Simulation summary

* 91TiO2·9SiO2 glass: r2SCAN+rVV10 (remark: a learned potential made the glass) electronic dielectric constant 5.26, zero-frequency dielectric constant 28.0
* PdV2O6 (C2/c), holes: r2SCAN with spin–orbit coupling (remark: The undoped crystal's own electrons and holes change the coefficient by 10 μV/K or more up to 10¹⁸ per cm³ at 600 K and up to 10¹⁹ at 900 K, and the second set's often at heavier doping and lower temperature too. Those values hang on the gap, and on giving electrons and holes the same relaxation time. r2SCAN usually makes a gap too narrow. HSE06 gives these bands a gap of 1.99 eV) maximum power factor divided by relaxation time at 300 K 6.5 ×10¹⁰ W/(m K² s), maximum power factor divided by relaxation time at 600 K 14 ×10¹⁰ W/(m K² s), maximum power factor divided by relaxation time at 900 K 19 ×10¹⁰ W/(m K² s)
* AgO8PuS2 (C2/m): r²SCAN saturation magnetisation μ_0M_s 0.34 T
* As3Ga4InN2 (R3m), at 6 GPa: PET-OMAD-S (machine-learned potential) volume per atom 17.6 A^3/atom
* AlFe6GaGe4 (Immm): GGA-PBEsol calculated energy band gap 0.00 eV
* AgHgPS4 (Pc): GGA-PBEsol mean electronic dielectric constant ε∞ 7.897, orientationally averaged refractive index in the long-wavelength limit 2.810
* VCr2Ni9 (P4/mmm): r2SCAN with spin–orbit coupling V orbital magnetic moment (spin quantization axis along a) -0.007 μB
* Al5CaNi (P4/mmm): r²SCAN second-order elastic constant C11 185 GPa, second-order elastic constant C12 33.2 GPa, second-order elastic constant C13 35.0 GPa, second-order elastic constant C33 180 GPa, second-order elastic constant C44 62.6 GPa, second-order elastic constant C66 61.1 GPa
* AsCu3S2Se2 (C2): r2SCAN with spin–orbit coupling (remark: The undoped crystal's own electrons and holes change the coefficient by 10 μV/K or more up to 10²¹ per cm³ at 300 K, up to 10²¹ at 600 K and up to 10²¹ at 900 K, and the second set's often at heavier doping and lower temperature too. Those values hang on the overlap, and on giving electrons and holes the same relaxation time. r2SCAN can close a real gap. HSE06 gives these bands a gap of 0.21 eV) relaxation-time-normalized electrical conductivity of the undoped crystal along its most conductive axis at 300 K 31 ×10¹⁸ per Ω m s, relaxation-time-normalized electrical conductivity of the undoped crystal along its most conductive axis at 600 K 35 ×10¹⁸ per Ω m s, relaxation-time-normalized electrical conductivity of the undoped crystal along its most conductive axis at 900 K 43 ×10¹⁸ per Ω m s, intrinsic conductivity per relaxation time σ/τ at 300 K along the second most conductive axis 30 ×10¹⁸ per Ω m s, intrinsic conductivity per relaxation time σ/τ at 600 K along the second most conductive axis 35 ×10¹⁸ per Ω m s, intrinsic conductivity per relaxation time σ/τ at 900 K along the second most conductive axis 43 ×10¹⁸ per Ω m s
* tetragonal inverse spinel Mg2O4Sn, elements: metals: r²SCAN minimum site-exchange energy of two unlike atoms 1.02 eV
* Ag2AlGaO4 (R-3m), periodic 2/2 multilayer: r2SCAN+D3(BJ) ΔHf -1.82 eV per atom
* Ca2Rh3CuGe4 (P-4m2): r²SCAN (remark: metallic, and in good metals electrons carry most of the heat) B/G 4.67, P-wave velocity VP 4.62 km/s, transverse elastic wave velocity vt 1.89 km/s, mean sound velocity vm 2.14 km/s, Debye temperature θD 243 K, minimum lattice thermal conductivity κ_min 0.68 W m-1 K-1
* FeGaMg (Cmcm): r²SCAN maximum on-site magnetic moment 2.61 μB, saturation magnetisation μ_0M_s 0.00 T, absolute value of the spin polarization at EF 0.00 %, ferromagnetic stabilization energy relative to the lowest competing magnetic order -33 meV per magnetic atom
* V5Ru4Rh (P4/mmm): r²SCAN volume-normalised absorption cross-section of a small spherical particle in water over 400–700 nm 8.0 μm²/μm³, volume-normalised absorption cross-section of a small spherical particle in water over 700–1350 nm 4.3 μm²/μm³
* Cl4GaO4Tl3 (Fmm2): rVV10 bulk elastic modulus 32 GPa
* orthorhombic BiF3: r²SCAN electron DOS mass mde 12 m_e, NC (300 K) 1.1e+21 per cm³, E_CB2 − E_CB1 0.00 eV, hole effective mass 4.0 m_e, hole DOS effective mass 9.2 m_e, effective density of states for holes at T = 300 K 7e+20 per cm³